DFT results

Sr4IrO6 [R-3c], Sr 3d, reference: strontium, in space group 225 / r²SCAN / ΔBE (initial-state contribution) -3.15 eV